r2SCAN+rVV10 predicts that CaPt2In7 (space group I4/mmm) has a volume of the unit cell (Z = 2) of 455.6 Å³.

rev-vdW-DF2 predicts that NpOI (space group P4/nmm) has a cell volume (6 atoms) of 143.3 Å³.

r2SCAN+D3(BJ) gives S (sulphur) (space group P3_221) a unit cell volume (9 atoms) of 214.4 Å³.

DFT (r2SCAN) gives LuAgSe2 (space group P-3m1) a unit cell volume (4 atoms) of 92.96 Å³.

DFT (PBEsol) predicts that Ta2NbP3 (space group Amm2) has a volume of the unit cell (Z = 2) of 186.1 Å³ and a volume per atom of 15.51 Å³.

r2SCAN+U+rVV10 gives NiReSbO7 (space group P-3) a cell volume V of 264.6 Å³, a number of formula units Z of 2 and a volume per atom of 13.23 Å³.

r2SCAN+U predicts that V2Tc2O9 (space group Immm) has a unit cell volume of 361.7 Å³, a number of formula units Z of 2 and a volume per atom of 13.91 Å³.

DFT (r2SCAN) predicts that DyHg (space group Pm-3m) has a unit cell volume (Z = 1) of 50.22 Å³.

DFT (LDA) predicts that MgPt2Zn (space group P4/mmm) has a unit-cell volume of 56.35 Å³ and a number of formula units Z of 1.

DFT (r2SCAN) gives RbMnH3 (space group P6_3/mmc) a cell volume V (Z = 2) of 163.8 Å³ and a volume per atom of 16.38 Å³.

PET-OMat-S+D3(BJ) (machine-learned potential) gives P2S3 (diphosphorus trisulfide) (space group Pnma) a volume of the unit cell (Z = 4) of 392.8 Å³.

BEEF-vdW gives MgCd4Te3S2 (space group Cm) a cell volume of 641.2 Å³ and a number of atoms in the cell of 20.

DFT (r2SCAN) predicts that LaMgNi2 (space group Pnma) has a volume of the conventional unit cell of 311.7 Å³, a number of formula units Z of 4 and a volume per atom of 19.48 Å³.

DFT (LDA) predicts that Ga3PAs2 (space group C2/m) has a unit cell volume (12 atoms) of 211.3 Å³.

DFT (r2SCAN) gives LaN (lanthanum mononitride) (space group R3m) a volume of the conventional unit cell (hexagonal axes, 6 atoms) of 112.6 Å³.

PBE+D3(BJ) gives WAsI (space group P-6m2) a unit cell volume of 123.9 Å³ and a number of formula units Z of 2.

PET-OMat-S (machine-learned potential) predicts that TiMo5 (space group P2/m) has a unit-cell volume (Z = 1) of 94.68 Å³ and a volume per atom of 15.78 Å³.

PET-OMat (a learned potential that was trained on PBE), at its own relaxed structure and not DFT's predicts that β-disodium disulfide (space group P6_3/mmc) has a cell volume of 180.8 Å³ and a number of atoms in the cell of 8.

vdW-DF2 predicts that SrAu2GaSn (space group I-4m2) (remark: doubtful: it relaxed to a cell whose proportions differ from the given one's by over 8%) has a unit cell volume of 272.7 Å³ and a number of formula units Z of 2.

r2SCAN+rVV10 predicts that NbO(AsO4) (space group P4/n) has a cell volume V (14 atoms) of 171.9 Å³.

PET-OMAD-S (machine-learned potential) predicts that Pt6GeSi2 (space group P-6) has a volume of the unit cell (9 atoms) of 131.4 Å³.

DFT (r2SCAN) gives FeScF6 (space group R-3) (remark: doubtful: two programs disagree under PBEsol) a cell volume (hexagonal axes, 24 atoms) of 335.7 Å³.

PET-OMat-S+D3(BJ) (machine-learned potential) gives Sc3InN4 (space group C2/m) a volume of the unit cell of 371.3 Å³ and a number of formula units Z of 4.

DFT (LDA) predicts that Sr2(BH4)I3 (space group Pm) has a cell volume of 236.7 Å³, a number of atoms in the cell of 10 and a volume per atom of 23.67 Å³.